We ran r²SCAN+U on TiNbO4 (I4_1md, tetragonal) and found that its mean local plus induced spin moment per Ti atom is 1 Bohr magnetons.
When BaYCuCoO5 (P4/nmm) is calculated with r2SCAN, the mean local plus induced spin moment per Cu atom is 0.67 Bohr magnetons and the mean local plus induced spin moment per Co atom is 3.53 Bohr magnetons.
We ran r2SCAN on MgZr2Co2 (P4/mbm) (remark: With all its spins parallel, the crystal lies 36 meV per spin above this order in r2SCAN, which is far more than in the model. So its spins don't follow the model, and none of these values can be relied on) and found that its mean local plus induced spin moment per Co atom is 1.32 Bohr magnetons.
We ran r2SCAN on Sr3Cr2O6 (I4/mmm, tetragonal) and found that its mean local plus induced spin moment per Cr atom is 2.99 Bohr magnetons.
We ran r²SCAN+U on Zn2NiV3O8 (C2, monoclinic) and found that its mean local plus induced spin moment per Ni atom is 2 Bohr magnetons.
We ran r2SCAN on BaMnO2Se (Cmcm, orthorhombic) and found that its mean local plus induced spin moment per Mn atom is 3 Bohr magnetons.
We ran r²SCAN+U on Rb2CoPdO4 (Amm2, orthorhombic) and found that its mean local plus induced spin moment per Co atom is 3 Bohr magnetons.
We ran r2SCAN on Ti3FeNi2 (P4/mmm, tetragonal) and found that its mean local plus induced spin moment per Fe atom is 0.75 Bohr magnetons.
We ran r2SCAN on TaFeGe (Pnma) and found that its mean local plus induced spin moment per Fe atom is 2.37 Bohr magnetons.
We ran r²SCAN+U on Na2Co(PO4)F (P63/m) and found that its mean local plus induced spin moment per Co atom is 3 Bohr magnetons.
We ran r²SCAN+U on VB4O7 (Cmcm, orthorhombic) and found that its mean local plus induced spin moment per V atom is 3 Bohr magnetons.
When Ca2CrRuO6 (C2/m) is calculated with r2SCAN, the mean local plus induced spin moment per Cr atom is 2.65 Bohr magnetons and the mean local plus induced spin moment per Ru atom is 2.64 Bohr magnetons.
When CsMgZnF6 (Imma, orthorhombic) is calculated with r2SCAN, the mean local plus induced spin moment per Zn atom is 1 Bohr magnetons.
We ran r²SCAN+U on AlCrF6 (P-31c, trigonal) and found that its mean local plus induced spin moment per Cr atom is 3 Bohr magnetons.
We ran r2SCAN on Ag3TcBr2F6 (C2/m, monoclinic) and found that its mean local plus induced spin moment per Tc atom is 2 Bohr magnetons.
When La2MgMnO6 (C2/m, monoclinic) is calculated with r²SCAN+U, the mean local plus induced spin moment per Mn atom is 3 Bohr magnetons.